bilayer HgCdAsBr was studied in r2SCAN+rVV10, where its work of separation equals 0.362 J/m², its shear stiffness equals 9.8 GPa/nm and its gap between the layers' outermost nuclei equals 0.217 Å. Within r2SCAN+rVV10, Y(0001) on TaN-terminated ε-TaN-structured TaN(11−21) (remark: this method failed its lab check) is found to have a work of separation of 3.33 J/m², a work of adhesion (at most twice the metal's surface energy) of 2.42 J/m² and a contact angle of 0 degrees.